| crystal | space group | case | theory | remark | result |
|---|---|---|---|---|---|
| alpha-Al2O3 | R-3c | C on Al's site next to C on Al's site | HSE06 hybrid DFT | C_Al–C_Al(-4) may not be converged | transition level above valence band (-2/-4) 6.04 eV; transition level below conduction band (-2/-4) 2.07 eV |
| orthorhombic IrAgO3 | Pmma | - | r2SCANh | - | magnetic moment 0.0 μB/atom |
| triclinic Co2NaRbCl8 | P1 | - | r2SCAN+U+rVV10 | - | calculated least direct gap 1.48 eV |
| monoclinic PaPb2Tl3S6 | C2/m | - | r2SCAN+rVV10 | - | formation energy -1.0 eV/atom |
| PtTlF6 | C2/m | - | optB88-vdW | without LO-TO splitting | highest zone-center phonon 558 cm-1 |
| orthorhombic Ti7ScO12 | Pca2_1 | - | r2SCAN meta-GGA | - | volume 11 Å³/atom |
| monoclinic ZnCuCa | C2/m | - | r2SCAN meta-GGA | - | plasma frequency 4.86 eV; rms Fermi velocity 5.78 ×10⁵ m/s; resistivity times mean free path 13.0 ×10⁻¹⁶ Ω m²; lowest plasma frequency 4.01 eV; highest plasma frequency 5.99 eV; resistivity times mean free path along best axis 9.24 ×10⁻¹⁶ Ω m² |
| skutterudite CoAs3 | - | - | r2SCAN+D4 | - | formation energy -0.3 eV/atom |